DFT (r2SCAN) run on LaRh5 (space group Imma) finished: distance to the convex hull = 26 meV per atom, atomization energy per atom = 5.53 eV atom⁻¹, density of states at the Fermi energy = 1.16 per eV per atom, bare electronic specific heat coefficient γ = 16.50 mJ/(mol K²), mass density = 10.45 g/cm3
DFT (r2SCAN) run on Cu1 Nb1 Zr2 (space group P4/mmm) finished: distance to the convex hull = 90 meV per atom, atomization energy per atom = 5.43 eV atom⁻¹, density of states at the Fermi energy = 1.02 per eV per atom, bare electronic specific heat coefficient γ = 9.64 mJ/(mol K²), mass density = 7.50 g/cm3